Computed values

compound  symmetry  functional  result  experiment
TmAgTe2  P-3m1, No. 164  r2SCAN+rVV10  shear modulus 22.2 GPa; Young's modulus 58.8 GPa; Poisson ratio 0.33; density 7.99 g/cm³; hydrostatic bulk modulus 56.8 GPa; universal anisotropy index 0.33  TmAgTe2 (trigonal, CuScS2 type, P3m1): density 7.93 g/cm³ (X-ray)
Sc5HfNi6  Immm  r2SCAN  shear modulus 49.6 GPa; Young's modulus 131 GPa; Poisson ratio 0.32; density 6.68 g/cm³; hydrostatic bulk modulus 122 GPa; universal anisotropy index 0.00  -
ScCoIrSi2  I-4m2, No. 119  r2SCAN  shear modulus 98.0 GPa; Young's modulus 250 GPa; Poisson ratio 0.27; density 8.02 g/cm³; hydrostatic bulk modulus 184 GPa; universal anisotropy index 0.14  -
TiV2Rh  F-43m, No. 216  r2SCAN  shear modulus 76.9 GPa; Young's modulus 199 GPa; Poisson ratio 0.30; density 7.41 g/cm³; hydrostatic bulk modulus 164 GPa; universal anisotropy index 0.23  -
Y2RuB6  Pbam  r2SCAN  shear modulus 189 GPa; Young's modulus 434 GPa; Poisson ratio 0.15; density 5.92 g/cm³; hydrostatic bulk modulus 205 GPa; universal anisotropy index 0.06  -
BaMg2InSi  I4mm  r2SCAN  shear modulus 34.5 GPa; Young's modulus 82.2 GPa; Poisson ratio 0.19; density 4.08 g/cm³; hydrostatic bulk modulus 44.3 GPa; universal anisotropy index 0.26  -
rhombohedral BiFeO3  R3c  r2SCAN+rVV10  shear modulus 43 GPa; Young's modulus 116 GPa  -
Nb2RhPd  P4/mmm  r2SCAN  shear modulus 77.5 GPa; Young's modulus 208 GPa; Poisson ratio 0.34; density 10.3 g/cm³; hydrostatic bulk modulus 218 GPa; universal anisotropy index 2.8  -
NaCaGeO3(OH)  P21, No. 4  r2SCAN  shear modulus 41.2 GPa; Young's modulus 106 GPa; Poisson ratio 0.28; density 3.36 g/cm³; hydrostatic bulk modulus 81.3 GPa; universal anisotropy index 0.17  -
MnNiZn6  P4/mmm, No. 123  r2SCAN  shear modulus 51.9 GPa; Young's modulus 135 GPa; Poisson ratio 0.30; density 7.95 g/cm³; hydrostatic bulk modulus 113 GPa; universal anisotropy index 1.1  -
Sc3GeN2  P63/mmc, No. 194  r2SCAN+rVV10  shear modulus 111 GPa; Young's modulus 269 GPa  -
Co4IrGa5  P4/mmm, No. 123  r2SCAN  shear modulus 95.1 GPa; Young's modulus 246 GPa; Poisson ratio 0.29; density 10.6 g/cm³; hydrostatic bulk modulus 196 GPa; universal anisotropy index 0.27  -
Ba3CoO5  I4/mcm, No. 140  r2SCAN+U  shear modulus 38.3 GPa; Young's modulus 98.6 GPa; Poisson ratio 0.29; density 5.92 g/cm³; hydrostatic bulk modulus 77.0 GPa; universal anisotropy index 0.34  -
Cs2WO4  Pnma, No. 62  r2SCAN  shear modulus 6 GPa; Young's modulus 16 GPa  -
KSr9Ti6V4N20  P1, No. 1  r2SCAN  shear modulus 52 GPa; Young's modulus 137 GPa  -
MnSb2O6  P321, No. 150  r2SCAN+U  shear modulus 71.2 GPa; Young's modulus 186 GPa; Poisson ratio 0.31; density 6.13 g/cm³; hydrostatic bulk modulus 156 GPa; universal anisotropy index 0.17  -
Na2HfSi2O7  P-1, No. 2  r2SCAN  shear modulus 39.1 GPa; Young's modulus 96.8 GPa; Poisson ratio 0.24; density 4.39 g/cm³; hydrostatic bulk modulus 45.0 GPa; universal anisotropy index 7.0  -
Au2InAsSe4  P1, No. 1  r2SCAN+rVV10  shear modulus 11.1 GPa; Young's modulus 28.9 GPa; Poisson ratio 0.30; density 7.37 g/cm³; hydrostatic bulk modulus 17.8 GPa; universal anisotropy index 8.3  -
Ti2CoIr2PdAl2  P-4m2, No. 115  r2SCAN  shear modulus 73.6 GPa; Young's modulus 198 GPa; Poisson ratio 0.34; density 10.3 g/cm³; hydrostatic bulk modulus 209 GPa; universal anisotropy index 2.1  -
Ru16GaSi15  Fm-3m, No. 225  r2SCAN  shear modulus 106 GPa; Young's modulus 282 GPa  -
Ca4Ag2Sn  R-3m, No. 166  r2SCAN  shear modulus 19.2 GPa; Young's modulus 47.9 GPa; Poisson ratio 0.25; density 4.06 g/cm³; hydrostatic bulk modulus 31.7 GPa; universal anisotropy index 0.23  -
Ti6BSb2  P-62m, No. 189  r2SCAN  shear modulus 79.6 GPa; Young's modulus 199 GPa; Poisson ratio 0.25; density 6.00 g/cm³; hydrostatic bulk modulus 130 GPa; universal anisotropy index 0.15  -
Cs6NpO6  R-3  r2SCAN  shear modulus 14.1 GPa; Young's modulus 35.5 GPa; Poisson ratio 0.26; density 5.78 g/cm³; hydrostatic bulk modulus 24.0 GPa; universal anisotropy index 0.91  -
Nd4N2Se3  C2/c, No. 15  r2SCAN  shear modulus 34.9 GPa; Young's modulus 89.8 GPa; Poisson ratio 0.29; density 6.43 g/cm³; hydrostatic bulk modulus 69.3 GPa; universal anisotropy index 0.51  -